Calculated properties

At the PBEsol+DMFT level, W<sub>2</sub>IrRu intermetallic (space group P4/mmm, #123) shows an electronic specific heat coefficient C<sub>el</sub>/T of 7.216 mJ/(mol K²).
According to PBEsol+DMFT, Ni<sub>5</sub>In intermetallic (space group Cmmm, #65) has an electronic specific heat coefficient C<sub>el</sub>/T of 50.940 mJ/(mol K²).
At the PBEsol+DMFT level, Ni<sub>3</sub>Zn intermetallic (space group Pm-3m, #221) shows an electronic specific heat coefficient C<sub>el</sub>/T of 35.784 mJ/(mol K²).
According to r2SCAN, CuSn with Pd on 3 of 10 Cu sites has a relative volume of formation of -4.79 %, an enthalpy of formation of -0.212 eV/atom and a decomposition energy (compound minus competing phases) of -0.0032 eV/atom.
According to r2SCAN, Ca<sub>2</sub>ZnSn intermetallic (space group Fm-3m, #225) has an E<sub>hull</sub> of 65 meV atom⁻¹, an energy of cohesion of 2.78 eV per atom, a density of states at the Fermi energy of 0.18 per eV per atom, a band-structure Sommerfeld coefficient γ<sub>band</sub> of 1.68 mJ/(mol K²), a density ρ of 4.13 g/cm3 and a formation energy per atom including spin-orbit coupling of -0.554 eV per atom.
At the r2SCAN level, La2In (space group Pnma) shows an E<sub>hull</sub> of 4 meV atom⁻¹, an energy of cohesion of 3.91 eV per atom, a density of states at the Fermi energy of 0.98 per eV per atom, a band-structure Sommerfeld coefficient γ<sub>band</sub> of 6.96 mJ/(mol K²) and a density ρ of 6.53 g/cm3.
According to r2SCAN, FeSb<sub>2</sub>O<sub>6</sub> (space group P4<sub>2</sub>/mnm, #136) has an E<sub>hull</sub> of 16 meV atom⁻¹, an energy of cohesion of 4.53 eV per atom, a density of states at the Fermi energy of 0.18 per eV per atom, a band-structure Sommerfeld coefficient γ<sub>band</sub> of 3.78 mJ/(mol K²), a density ρ of 6.36 g/cm3 and a formation energy per atom including spin-orbit coupling of -1.545 eV per atom.
At the r2SCAN level, Cr<sub>5</sub>Os intermetallic (space group P4/mmm, #123) shows an E<sub>hull</sub> of 89 meV atom⁻¹, an energy of cohesion of 4.17 eV per atom, a density of states at the Fermi energy of 0.50 per eV per atom, a band-structure Sommerfeld coefficient γ<sub>band</sub> of 7.14 mJ/(mol K²), a density ρ of 9.68 g/cm3 and a formation energy per atom including spin-orbit coupling of 0.087 eV per atom.
According to r2SCAN, La<sub>2</sub>CrIr<sub>3</sub>As<sub>4</sub> (lanthanum chromium iridium arsenide) (space group P-4m2, #115) has an E<sub>hull</sub> of 82 meV atom⁻¹, an energy of cohesion of 5.31 eV per atom, a density of states at the Fermi energy of 0.39 per eV per atom, a band-structure Sommerfeld coefficient γ<sub>band</sub> of 9.3 mJ/(mol K²), a density ρ of 10.55 g/cm3 and a formation energy per atom including spin-orbit coupling of -0.886 eV per atom.
According to PBEsol+DMFT, body-centered cubic molybdenum (Mo) ([110] axis strained uniaxially by -1%) has an electronic specific heat coefficient C<sub>el</sub>/T of 1.516 mJ/(mol K²). Measurements on unstrained Mo (Im-3m) find a Sommerfeld coefficient of 1.83 mJ/(mol K²) (natural isotopic composition).
At the r2SCAN level, Mg<sub>7</sub>Si<sub>8</sub>O<sub>22</sub>(O<sub>2</sub>) (space group C2/m, #12) shows a C<sub>v</sub>(50 K) of 51 J/(mol K), a C<sub>v</sub>(100 K) of 195 J/(mol K), a C<sub>v</sub>(200 K) of 460 J/(mol K), a C<sub>v</sub>(298 K) of 624 J/(mol K), a C<sub>v</sub>(600 K) of 842 J/(mol K) and a C<sub>v</sub>(1000 K) of 920 J/(mol K).
According to PBEsol+DMFT, MnRu<sub>2</sub>Li intermetallic (space group R-3m, #166) (at 12 GPa) has an electronic specific heat coefficient C<sub>el</sub>/T of 17.672 mJ/(mol K²).
At the r2SCAN level, SrPd<sub>2</sub>Cu<sub>3</sub> intermetallic (space group P6/mmm, #191) shows an E<sub>hull</sub> of 28 meV atom⁻¹, an energy of cohesion of 3.92 eV per atom, a density of states at the Fermi energy of 0.30 per eV per atom, a band-structure Sommerfeld coefficient γ<sub>band</sub> of 4.20 mJ/(mol K²) and a density ρ of 8.11 g/cm3.
According to r2SCAN, Ta<sub>6</sub>FeRu<sub>5</sub> intermetallic (space group Immm, #71) has an E<sub>hull</sub> of 51 meV atom⁻¹, an energy of cohesion of 7.32 eV per atom, a density of states at the Fermi energy of 0.74 per eV per atom, a band-structure Sommerfeld coefficient γ<sub>band</sub> of 20.9 mJ/(mol K²), a density ρ of 14.68 g/cm3 and a formation energy per atom including spin-orbit coupling of -0.337 eV per atom.
According to r2SCAN, NiRhPtZn intermetallic (space group I-4m2, #119) has an E<sub>hull</sub> of 42 meV atom⁻¹, an energy of cohesion of 4.60 eV per atom, a density of states at the Fermi energy of 0.48 per eV per atom, a band-structure Sommerfeld coefficient γ<sub>band</sub> of 4.56 mJ/(mol K²), a density ρ of 13.2 g/cm3 and a formation energy per atom including spin-orbit coupling of -0.277 eV per atom.
At the r2SCAN+U level, rhombohedral WCoZn₂O₆ (space group R3) shows a C<sub>v</sub>(50 K) of 36 J/(mol K), a C<sub>v</sub>(100 K) of 88 J/(mol K), a C<sub>v</sub>(200 K) of 158 J/(mol K), a C<sub>v</sub>(298 K) of 194 J/(mol K), a C<sub>v</sub>(600 K) of 232 J/(mol K) and a C<sub>v</sub>(1000 K) of 243 J/(mol K).